Simulation summary

At the PET-OMat-S (machine-learned potential) level, NiAg2O2 (R-3m, rhombohedral) (remark: doubtful: it relaxed to a cell whose proportions differ from the given one's by over 8%) shows a unit cell volume (hexagonal axes, 15 atoms) of 184.1 Å³.
According to optB86b-vdW, Hf3C2N (P-3m1, trigonal) has a unit cell volume of 72.88 Å³ and a number of atoms in the cell of 6.